rhombohedral La1 P1 S1 Y1 (space group R3m) was studied in r2SCAN meta-GGA, where its electrons per atom (filled shells, S 3p) equals 4.7 and its band centre from the Fermi level (filled shells, S 3p) equals -4.74 eV.

Within r2SCAN+U, Ca2ScMoO6 (space group P21/c) is found to have an energy above hull of 0.0 meV/atom and a density of 4.37 g/cm³.

monoclinic rubidium neptunium sulfide (Rb₃NpS₄) (space group P2/c) was studied in r2SCAN+rVV10 shifted to the HSE06 gap, where its refractive index at long wavelengths equals 2.52, its electronic permittivity equals 6.34, its refractive index at 589 nm equals 2.30, its birefringence at long wavelengths equals 0.677, its birefringence at 589 nm equals 1.321 and its onset of direct absorption at 1 per μm equals 1.20 eV.

Within r2SCAN meta-GGA, neutral Vac_N in monoclinic zirconium nitride (Zr₅N₆) (space group C2/m) (site 8j at 0.24 0.17 0.24, N-rich) is found to have a defect formation energy of 3.7 eV.

Within ensemble Monte Carlo (on r2SCAN's valleys corrected by HSE06, with an input set by hand), InAl2P3 (space group Cc) (bands: hse06, direction: fastest, kelvin: 300, field: 100, length: 50, height: 0.01) (remark: with an input chosen by hand) is found to have an electron mobility along the field by Monte Carlo of 440 cm²/(V s).

Within r2SCAN meta-GGA, hexagonal CuH (copper(I) hydride) (space group P6₃mc) is found to have a rms displacement along one axis at 0 K (Cu) of 0.057 Å and a rms displacement along one axis at 0 K (H) of 0.130 Å.

Within G₀W₀@r2SCAN (with r2SCAN's spin-orbit coupling added), NaInCl4 (space group C2/m) is found to have a calculated least direct gap by G0W0 with spin-orbit coupling of 6.05 eV and a calculated excess of the least direct gap over the band gap by G0W0 with spin-orbit coupling of 0.03 eV.

Within PBEsol with the coupling to phonons, trigonal N1 O5 Sc6 (space group P-3m1) is found to have a Sommerfeld coefficient γ of 16.07 mJ/(mol K²).

amorphous Al63Ca37 oxide was studied in r2SCAN with HSE06's shift (remark: a learned potential made the glass), where its calculated Tauc gap equals 5.407 eV and its refractive index at 633 nm equals 1.698.

tetragonal nickel zinc germanide (Ni₁₅Zn₄Ge) (space group P4/mmm) was studied in r2SCAN meta-GGA, where its mean Bader basin volume (Ni) equals 11.1 Å³, its mean Bader basin volume (Zn) equals 10.4 Å³ and its mean Bader basin volume (Ge) equals 12.2 Å³.

cubic lithium copper titanium sulfide (LiCu₃TiS₄) (space group P-43m) was studied in r2SCAN meta-GGA, where its volume equals 18 Å³ per atom.

Within r2SCAN + SOC, n-type carriers in tetragonal Ca1 Na2 O12 P4 (space group P4/nbm) is found to have a Seebeck coefficient at 600 K (doping 1e+18 per cm³) of -498 μV/K, a Seebeck coefficient at 600 K (doping 1e+19 per cm³) of -302 μV/K and a Seebeck coefficient at 600 K (doping 1e+20 per cm³) of -128 μV/K.

Within HSE06 hybrid DFT, tetragonal thallium bismuth telluride (Tl₉BiTe₆) (space group I4/m) is found to have a calculated band gap of 0.8 eV.

hexagonal lanthanum nickel boride (LaNi₂B) (space group P6₂22) was studied in r2SCAN meta-GGA, where its plasma frequency equals 2.48 eV, its rms Fermi velocity equals 2.63 ×10⁵ m/s, its resistivity times mean free path equals 22.9 ×10⁻¹⁶ Ω m², its lowest plasma frequency equals 2.34 eV, its highest plasma frequency equals 2.75 eV and its resistivity times mean free path along best axis equals 18.3 ×10⁻¹⁶ Ω m².

Within r2SCAN meta-GGA, hexagonal magnesium tin antimonide (Mg₁₄SnSb) (space group P-6m2) is found to have an electrons per atom (filled shells, Sn 5s) of 1.9, a band centre from the Fermi level (filled shells, Sn 5s) of -7.52 eV, an electrons per atom (filled shells, Sn 5p) of 4.1, a band centre from the Fermi level (filled shells, Sn 5p) of -2.97 eV, an electrons per atom (filled shells, Sb 5s) of 1.9 and a band centre from the Fermi level (filled shells, Sb 5s) of -9.76 eV.

spinel magnesium orthogermanate (-3% uniaxial strain along [001]) was studied in HISS, where its lowest optical phonon at the zone centre (negative if imaginary) equals 206.4 cm⁻¹.

Cu2GaS3 (space group Imm2) was studied in r2SCAN meta-GGA, where its net moment equals 0.0 μB per atom.

tetragonal BaYAg₂ intermetallic (space group P4/mmm) was studied in DFT (PBEsol), where its volume equals 27 Å³ per atom.

tetragonal Al1 Cu1 Ge1 Te4 (space group I-4) was studied in HSE06 hybrid DFT, where its calculated least direct gap equals 1.33 eV, its calculated band gap with spin-orbit coupling equals 0.53 eV and its calculated least direct gap with spin-orbit coupling equals 1.05 eV.

CaMgGe (space group P4/nmm) was studied in r2SCAN meta-GGA, where its electron density of states mass equals 1.4 m_e, its effective density of conduction states at 300 K equals 4.3e+19 per cm³, its distance to the next conduction band equals 0.00 eV, its hole mass equals 0.32 m_e, its hole density of states mass equals 1.9 m_e and its effective density of valence states at 300 K equals 6.8e+19 per cm³.

Within r2SCAN+rVV10, tetragonal barium mercury tin telluride (BaHgSnTe₄) (space group P4/nbm) is found to have a net moment of 0.0 μB per atom.

A neutral H interstitial in In2SeS (space group Imm2) (32-atom cell, from the pure elements) was studied in PET-OMAD-S+D3(BJ) (machine-learned potential), where its defect formation energy equals 0.8 eV.

Within r2SCAN meta-GGA, Dy2O3 (space group P-3m1) is found to have a band edge's slope at 300 K (valence edge at a fixed lattice) of 0.27 meV/K, a band edge's zero point shift (valence edge at a fixed lattice) of 202 meV and a band edge's shift at 300 K (valence edge at a fixed lattice) of 241 meV.

Within r2SCAN meta-GGA, tetragonal Ba₄Pd₄Ga intermetallic (space group P4₂/n) is found to have a states at the Fermi level of 0.55 per eV per atom.

monoclinic Br2 Cl6 Ir1 (space group C2/c) was studied in r2SCAN+rVV10 shifted to the HSE06 gap, where its calculated onset above band gap equals 0.02 eV, its direct absorption at 589 nm equals 4.3 per μm and its efficiency of an ideal solar cell 0.5 μm thick by direct absorption equals 29.8 %.

orthorhombic potassium sodium strontium chloride (KNaSrCl₄) (space group Imma) was studied in r2SCAN+rVV10, where its electron density of states mass equals 0.49 m_e, its effective density of conduction states at 300 K equals 8.6e+18 per cm³, its distance to the next conduction band equals 1.39 eV, its hole mass equals 6.7 m_e, its hole density of states mass equals 6.6 m_e and its effective density of valence states at 300 K equals 4.2e+20 per cm³.

The (001) surface of IrCo (space group I41/amd) (9.3 Å film) was studied in HSE06 hybrid DFT, where its calculated band gap equals 0.0 eV.

rhombohedral rubidium actinium neptunium selenide (Rb₃Ac₃NpSe₈) (space group R-3m) was studied in r2SCAN+rVV10, where its field gradient Vzz (Rb) equals -3.40 ×10²¹ V/m², its field gradient's asymmetry (Rb) equals 0.06, its quadrupole coupling size (Rb) equals 11.0 MHz, its highest NQR line (Rb) equals 5.48 MHz, its field gradient Vzz (Ac) equals 15.7 ×10²¹ V/m² and its field gradient's asymmetry (Ac) equals 0.35.

Within r2SCAN+rVV10, monoclinic C₂H₄N₈O₂Zn (space group C2/c) is found to have an electron mass (at 4° from c) of 2.8 m_e, an electron mass (at 4° from the normal to the bc plane) of 5.7 m_e and an electron mass (along b) of 14 m_e.

Within r2SCAN+rVV10, Sr3Nd4O9 (space group Cc) is found to have a shear modulus of 54 GPa and a Young's modulus of 139 GPa.

Within r2SCAN+rVV10, the AuSn (10-11) (P6₃/mmc)/RuSi (100) (P2₁3) interface is found to have a shortest distance across of 2.54 Å.

tetragonal Hf₄NbAl₃ intermetallic (space group P4/mmm) was studied in r2SCAN meta-GGA, where its reflectance (450 nm) equals 58 %, its reflectance (550 nm) equals 59 %, its reflectance (633 nm) equals 59 % and its reflectance (650 nm) equals 59 %.